Calculated properties

orthorhombic GaGe2 (space group Imm2) was studied in r²SCAN, where its unit-cell volume (12 atoms) equals 276.8 Å³.